Crystal & Symmetry & Method & Result \\
\hline
Ru2SiO7 & I-4m2 & r²SCAN+rVV10 & cell volume (20 atoms) 224.4 Å³ \\
Ba2SrF6 & Immm & r²SCAN+rVV10 & cell volume V 329.1 Å³; number of atoms in the cell 18 \\
KRbTe & F-43m & PBEsol & volume of the conventional unit cell (Z = 4) 566.1 Å³ \\
intermetallic Nb$_{2}$W$_{3}$Ta$_{4}$ & P$\bar{3}$m1 & N12 & cell volume V 152.1 Å³; number of atoms in the cell 9 \\
intermetallic Mg$_{2}$NiCd & Fm$\bar{3}$m & HSE12s & unit cell volume (16 atoms) 274.7 Å³ \\
PdV2O4 & Imma & PBE+U & conventional cell volume (28 atoms) 333.5 Å³; volume per atom 11.91 Å³ \\
monoclinic CsZn2AlTe4 & P2, no. 3 & PBE & volume of the unit cell (Z = 1) 327.6 Å³; volume per atom 40.95 Å³ \\
scandium gallium aluminum nitride Sc$_{2}$GaAl$_{3}$N$_{6}$ & C2/m & MACE-MPA-0 (machine-learned potential) & unit cell volume (Z = 2) 236.5 Å³ \\
scandium bromide ScBr$_{3}$ & R$\bar{3}$ & r²SCAN+rVV10 & cell volume V (hexagonal axes) 718.1 Å³; number of formula units Z 6 \\
rutile MoO$_{2}$ & - & PBEsol & unit cell volume 67.29 Å³; number of atoms in the cell 6; volume per atom 11.21 Å³ \\
strontium cobalt manganese oxide Sr$_{2}$CoMnO$_{6}$ & P4/mmm & r²SCAN+U & volume of the unit cell 112.0 Å³; number of formula units Z 1 \\
In$_{5}$Al$_{2}$P$_{2}$As$_{5}$ & R3m & GFN1-xTB (tight binding) & unit cell volume (hexagonal axes) 1066 Å³; number of atoms in the cell 42; volume per atom 25.37 Å³ \\
scandium tungsten oxide Sc$_{6}$WO$_{12}$ & R$\bar{3}$ & r²SCAN & volume of the unit cell (hexagonal axes, Z = 3) 645.8 Å³ \\
Sr2NiRh3Sb4 & P-4m2 & r²SCAN & unit cell volume 219.2 Å³; number of atoms in the cell 10; volume per atom 21.92 Å³ \\
titanium niobium cobalt silicide TiNbCo$_{2}$Si$_{4}$ & P$\bar{4}$m2 & SevenNet-0 (machine-learned potential) & unit cell volume (8 atoms) 107.3 Å³ \\
Ni3Cu2Ga & P2/m & PBEsol & cell volume V (Z = 1) 66.50 Å³ \\